First-principles data

At the r²SCAN level, Ca4Tl3Sn [P4/mmm] shows a real permittivity ε′ at 633 nm of -11 and an imaginary part of the relative permittivity at 633 nm of 6.3. At the r²SCAN level, ZrRhPtIn [F$\bar{4}$3m] shows a real permittivity ε′ at 633 nm of 6.1 and an imaginary part of the relative permittivity at 633 nm of 11. At the r²SCAN level, Ti$_3$MoNi [Cmcm] shows a real permittivity ε′ at 633 nm of -3.5 and an imaginary part of the relative permittivity at 633 nm of 32. According to r2SCAN+rVV10, NbSeS [P$\bar{3}$m1] has a real permittivity ε′ at 633 nm of 10 and an imaginary part of the relative permittivity at 633 nm of 5.8. At the r²SCAN level, LiNbOsAl [F$\bar{4}$3m] shows a real permittivity ε′ at 633 nm of 5.0 and an imaginary part of the relative permittivity at 633 nm of 18. According to r²SCAN, A-site-ordered perovskite LaCu$_3$Ru$_4$O$_{12}$ has an imaginary part of the relative permittivity at 633 nm of 7.7. According to r²SCAN, Ag$_2$Sn$_3$Se$_6$ [C2/m] has a real permittivity ε′ at 633 nm of 11 and an imaginary part of the relative permittivity at 633 nm of 11. At the r²SCAN level, SrAu$_2$ZnGa$_2$ [P$\bar{3}$m1] shows a real permittivity ε′ at 633 nm of -1.2 and an imaginary part of the relative permittivity at 633 nm of 19. At the r²SCAN level, Y$_2$Ru$_2$Ga$_2$C [C2/m] shows a real permittivity ε′ at 633 nm of 4.8 and an imaginary part of the relative permittivity at 633 nm of 21. According to r²SCAN, CuGeAs2 [I-42d] has a real permittivity ε′ at 633 nm of 3.4 and an imaginary part of the relative permittivity at 633 nm of 6.3. At the r²SCAN level, Ca$_2$Zn$_6$Ge$_3$ [P$\bar{6}$2m] shows a real permittivity ε′ at 633 nm of 17 and an imaginary part of the relative permittivity at 633 nm of 19. At the r²SCAN level, Sc$_3$Sn [Pm$\bar{3}$m] shows a real permittivity ε′ at 633 nm of 3.6 and an imaginary part of the relative permittivity at 633 nm of 15. At the r²SCAN level, Cu$_6$InO$_8$ [Fm$\bar{3}$m] shows a real permittivity ε′ at 633 nm of 3.0 and an imaginary part of the relative permittivity at 633 nm of 2.7. According to r²SCAN, Mg$_8$Ag$_2$Al [Imm2] has a real permittivity ε′ at 633 nm of -29 and an imaginary part of the relative permittivity at 633 nm of 21. At the r²SCAN level, HfZrFeCo [F$\bar{4}$3m] shows a real permittivity ε′ at 633 nm of 12 and an imaginary part of the relative permittivity at 633 nm of 22. According to r²SCAN, LaRhZn [C2/m] has a real permittivity ε′ at 633 nm of -0.28 and an imaginary part of the relative permittivity at 633 nm of 18. At the r²SCAN level, Mg$_2$PdAl [P6$_3$/mmc] shows a real permittivity ε′ at 633 nm of -3.7 and an imaginary part of the relative permittivity at 633 nm of 23. At the r2SCAN+rVV10 level, Y$_4$SnBiSe$_2$ [P2/m] shows a real permittivity ε′ at 633 nm of 7.0 and an imaginary part of the relative permittivity at 633 nm of 9.5. At the r²SCAN level, SmCuCd [P$\bar{6}$2m] shows a real permittivity ε′ at 633 nm of 0.47 and an imaginary part of the relative permittivity at 633 nm of 18. At the r²SCAN level, Ba$_2$Zn$_4$AlGe$_3$ [P$\bar{4}$m2] shows a real permittivity ε′ at 633 nm of 7.3 and an imaginary part of the relative permittivity at 633 nm of 20. At the r²SCAN level, Ba$_2$CuZn$_3$Ga$_4$ [P$\bar{4}$m2] shows a real permittivity ε′ at 633 nm of -6.6 and an imaginary part of the relative permittivity at 633 nm of 14. At the r²SCAN level, Pd$_{12}$In$_3$Sb [P4/mmm] shows a real permittivity ε′ at 633 nm of -7.3 and an imaginary part of the relative permittivity at 633 nm of 26. At the r²SCAN level, HfZr$_2$Ni$_2$AuZn$_3$ [Amm2] shows a real permittivity ε′ at 633 nm of 8.1 and an imaginary part of the relative permittivity at 633 nm of 35. At the r2SCAN+rVV10 level, AuSn2Se [R-3m] shows a real permittivity ε′ at 633 nm of -15 and an imaginary part of the relative permittivity at 633 nm of 27. At the r²SCAN level, Mg$_2$IrZn$_6$ [P4$_2$/mnm] shows a real permittivity ε′ at 633 nm of -16 and an imaginary part of the relative permittivity at 633 nm of 23. At the r²SCAN level, RbAu$_2$Pb$_2$ [C2/m] shows a real permittivity ε′ at 633 nm of 1.0 and an imaginary part of the relative permittivity at 633 nm of 17. At the r²SCAN level, IrPdP [P4/nmm] shows a real permittivity ε′ at 633 nm of 2.8 and an imaginary part of the relative permittivity at 633 nm of 23. At the r²SCAN level, Ba$_2$Pt$_3$Zn$_6$ [P$\bar{6}$2m] shows a real permittivity ε′ at 633 nm of -9.7 and an imaginary part of the relative permittivity at 633 nm of 16. At the r²SCAN level, Au$_3$Al [Immm] shows a real permittivity ε′ at 633 nm of -13 and an imaginary part of the relative permittivity at 633 nm of 16. At the r²SCAN level, Pt$_4$AuZn$_5$ [P4/mmm] shows a real permittivity ε′ at 633 nm of -8.3 and an imaginary part of the relative permittivity at 633 nm of 12. At the r²SCAN level, Ni$_7$InP$_2$ [I4/mmm] shows a real permittivity ε′ at 633 nm of -6.2 and an imaginary part of the relative permittivity at 633 nm of 18. At the r²SCAN level, YNiAu [C2/m] shows a real permittivity ε′ at 633 nm of -2.8 and an imaginary part of the relative permittivity at 633 nm of 21.